crystal; space group; functional; result
Fe2P3O10; P21/m; r2SCAN+U; "cell volume V 348.6 Å³; number of formula units Z 2"
Pb2Sn2ZnS5; R3m; PBEsol; "cell volume V (hexagonal axes, Z = 3) 683.2 Å³; volume per atom 22.77 Å³"
In3Ni2Sr3; C2/m; r2SCAN; "cell volume V 434.7 Å³; number of formula units Z 2; volume per atom 27.17 Å³"
HfSb2; I4/mcm; HSE06; "cell volume V 283.1 Å³; number of atoms in the cell 12"
SnO2; I4/mmm; PET-OMat-S (machine-learned potential); cell volume V (Z = 8) 719.7 Å³
hcp Ru; -; PBEsol; cell volume V (2 atoms) 26.63 Å³
Si7C; Cm; PET-OMAD-S (machine-learned potential); "cell volume V (16 atoms) 282.1 Å³; volume per atom 17.63 Å³"
ScBi3S6; R-3; r2SCAN; "cell volume V (hexagonal axes) 1589 Å³; number of formula units Z 6"